Computed values

## LiBS2 [P3m1]
HSE06 hybrid DFT results
calculated Eg: 1.6 eV

## W4SSe7 [Cm], sheet, 1 layer
rev-vdW-DF2 results
heat of formation: -0.5 eV per atom